| compound | space group | method | result |
|---|---|---|---|
| AuBaSF | P4/nmm, #129 | PET-OMAD-S (machine-learned potential) | volume of the conventional unit cell 160.4 Å³; number of atoms in the cell 8; volume per atom 20.05 Å³ |
| Sc4Zr2TiO12 | R-3 | DFT (PBE) | volume of the unit cell (hexagonal axes) 669.5 Å³; number of atoms in the cell 57 |
| calcium monotelluride | Pm-3m, #221 | r2SCAN+rVV10 | conventional cell volume (2 atoms) 59.18 Å³; volume per atom 29.59 Å³ |
| Ge₂SeS | P2₁/m, #11 | optB86b-vdW | unit cell volume 178.4 Å³; number of formula units Z 2 |
| Au₃Cr | I4/mmm, #139 | mBEEF | cell volume (8 atoms) 131.3 Å³ |
| Mg2ZnCl6 | C2/m | DFT-LDA | volume of the conventional unit cell 369.9 Å³; number of formula units Z 2 |
| CoPtAl2 | P4/mmm | CHGNet 0.3.0 (machine-learned potential) | unit cell volume 52.68 Å³; number of atoms in the cell 4 |
| MnCu₂I₄ | I-42m, #121 | HISS | conventional cell volume 464.5 Å³; number of formula units Z 2; volume per atom 33.18 Å³ |
| Al₃Ag | R-3m, #166 | DFT (PBEsol) | conventional cell volume (hexagonal axes) 195.1 Å³; number of formula units Z 3; volume per atom 16.26 Å³ |
| mercury(II) telluride | P3₂21, #154 | hybrid DFT (HSE06) | unit-cell volume 199.9 Å³; number of atoms in the cell 6 |
| NbTaC₂ | P-3m1, #164 | SevenNet-0 (machine-learned potential) | volume of the unit cell (4 atoms) 47.56 Å³ |
| Pb₃Si₅ | R3m, #160 | DFT (PBE) | volume of the conventional unit cell (hexagonal axes, Z = 3) 672.3 Å³ |
| Al₂YSi₂ | P-3m1, #164 | DFT-LDA | unit cell volume (Z = 1) 96.28 Å³ |
| In2Sb2STe5 | P1 | PBE+D3(BJ) | unit cell volume 300.0 Å³; number of formula units Z 1; volume per atom 30.00 Å³ |
| strontium dihydroxide | Pnma, #62 | r2SCAN+rVV10 | cell volume V (20 atoms) 227.8 Å³ |
| Hg₃Li₅ | R-3m, #166 | r2SCAN+rVV10 | unit cell volume (hexagonal axes) 407.3 Å³; number of formula units Z 3 |
| HfNaON | P2₁/m, #11 | r2SCAN+rVV10 | volume of the conventional unit cell 99.60 Å³; number of formula units Z 2 |
| Ag4VF7 | Cm | PBE+U | unit cell volume 457.4 Å³; number of formula units Z 2 |
| AgPtMo₂ | Pmm2, #25 | DFT (PBE) | cell volume V (Z = 1) 63.26 Å³ |
| PbAlPd | F-43m, #216 | PET-OMat-S (machine-learned potential) | cell volume (12 atoms) 260.8 Å³; volume per atom 21.74 Å³ |
| TlLaNa₂I₆ | R3, #146 | vdW-DF | volume of the conventional unit cell (hexagonal axes, Z = 3) 1395 Å³ |
| LiNaCs₂Te₂ | P-4m2, #115 | PET-OMat-S (machine-learned potential) | conventional cell volume 234.0 Å³; number of formula units Z 1; volume per atom 38.99 Å³ |
| ZrCuNaTeSe₂ | Cmcm, #63 | DFT (r2SCAN) | unit cell volume (24 atoms) 583.2 Å³ |
| TiRh₃Na₃S₈ | R-3m, #166 | DFT (r2SCAN) | conventional cell volume (hexagonal axes) 846.9 Å³; number of formula units Z 3 |